[r2SCAN+rVV10 with independent particles and HSE06's gap, at long wavelengths] In4Sb2S9 (space group P-3c1): static birefringence Δn (IPA) = 0.004, n(0) (IPA) = 3.15